Simulation summary

* ScRuAgIn in F-43m: r2SCAN meta-GGA cell volume V (16 atoms) 281.8 Å³
* Ag2GeTe2S in Cmc21: DFT-LDA cell volume V (Z = 4) 634.9 Å³
* LiNbO3-type lithium tantalate: PET-OMat-S+D3(BJ) (machine-learned potential) cell volume V (hexagonal axes, Z = 6) 316.3 Å³, volume per atom 10.54 Å³
* ScRhPtAu in Pmmm: HISS cell volume V (4 atoms) 63.35 Å³
* cubic diamond (carbon): LCBOP (force field) cell volume V 45.32 Å³, number of atoms in the cell 8
* Na2AgAuTeSe in Pmm2: PET-MAD-S 1.6 (machine-learned potential) cell volume V 142.5 Å³, number of formula units Z 1
* BiInS3 in P21/m: r²SCAN+rVV10 cell volume V 248.4 Å³, number of formula units Z 2, volume per atom 24.84 Å³
* HfZrMoIr in F-43m: r²SCAN+rVV10 cell volume V 280.0 Å³, number of formula units Z 4, volume per atom 17.50 Å³
* elpasolite Cs2NaYbCl6: SevenNet-0 (machine-learned potential) cell volume V (40 atoms) 1307 Å³, volume per atom 32.68 Å³
* InB4P3As2 in I-4m2: DFT (PBEsol) cell volume V (Z = 2) 306.6 Å³
* CoNi in C2/m: DFT (PBEsol) cell volume V (Z = 4) 83.23 Å³
* RaSrSeTe in R3m: AM05 cell volume V (hexagonal axes) 453.5 Å³, number of atoms in the cell 12, volume per atom 37.79 Å³